At the DFT (r2SCAN) level, CaCo4Sn2Ge4 [I-42m] shows an unscreened plasma frequency of 2.50 eV, a Fermi velocity v_F (rms) of 3.16 ×10⁵ m/s, a product of resistivity and mean free path of 26.8 ×10⁻¹⁶ Ω m², a lowest plasma frequency ω_p of 1.82 eV, an ω_p,max of 2.78 eV and a ρλ product along the best axis of 22.4 ×10⁻¹⁶ Ω m².
According to r²SCAN+rVV10, BiPdTe [Pmn2_1] has an unscreened plasma frequency of 4.36 eV, a Fermi velocity v_F (rms) of 6.06 ×10⁵ m/s, a product of resistivity and mean free path of 16.9 ×10⁻¹⁶ Ω m², a lowest plasma frequency ω_p of 4.13 eV, an ω_p,max of 4.77 eV and a ρλ product along the best axis of 14.3 ×10⁻¹⁶ Ω m².
At the DFT (r2SCAN) level, HfNiIr [P6_3/mmc] shows an unscreened plasma frequency of 4.36 eV, a Fermi velocity v_F (rms) of 4.46 ×10⁵ m/s, a product of resistivity and mean free path of 12.5 ×10⁻¹⁶ Ω m², a lowest plasma frequency ω_p of 4.16 eV, an ω_p,max of 4.73 eV and a ρλ product along the best axis of 10.5 ×10⁻¹⁶ Ω m².
At the r²SCAN+rVV10 level, Cs2LiCdSb2 [Ibam] shows an unscreened plasma frequency of 1.94 eV, a Fermi velocity v_F (rms) of 2.68 ×10⁵ m/s, a product of resistivity and mean free path of 40.2 ×10⁻¹⁶ Ω m², a lowest plasma frequency ω_p of 0.51 eV, an ω_p,max of 2.35 eV and a ρλ product along the best axis of 27.4 ×10⁻¹⁶ Ω m².
According to r²SCAN+U, Ba3Fe2AlO9 [P-3m1] has an unscreened plasma frequency of 2.02 eV, a Fermi velocity v_F (rms) of 2.21 ×10⁵ m/s, a product of resistivity and mean free path of 29.4 ×10⁻¹⁶ Ω m², a lowest plasma frequency ω_p of 1.85 eV, an ω_p,max of 2.10 eV and a ρλ product along the best axis of 27.0 ×10⁻¹⁶ Ω m².
At the DFT (r2SCAN) level, WPd14Cu [P4/mmm] shows an unscreened plasma frequency of 3.77 eV, a Fermi velocity v_F (rms) of 3.06 ×10⁵ m/s, a product of resistivity and mean free path of 12.7 ×10⁻¹⁶ Ω m², a lowest plasma frequency ω_p of 3.22 eV, an ω_p,max of 4.02 eV and a ρλ product along the best axis of 12.0 ×10⁻¹⁶ Ω m².
According to DFT (r2SCAN), YSc2Ga4 [I4/mmm] has an unscreened plasma frequency of 4.30 eV, a Fermi velocity v_F (rms) of 4.59 ×10⁵ m/s, a product of resistivity and mean free path of 13.4 ×10⁻¹⁶ Ω m², a lowest plasma frequency ω_p of 4.14 eV, an ω_p,max of 4.59 eV and a ρλ product along the best axis of 13.4 ×10⁻¹⁶ Ω m².
At the DFT (r2SCAN) level, Ti8Mo2Fe [C2/m] shows an unscreened plasma frequency of 2.26 eV, a Fermi velocity v_F (rms) of 1.88 ×10⁵ m/s, a product of resistivity and mean free path of 20.3 ×10⁻¹⁶ Ω m², a lowest plasma frequency ω_p of 1.93 eV, an ω_p,max of 2.53 eV and a ρλ product along the best axis of 17.2 ×10⁻¹⁶ Ω m².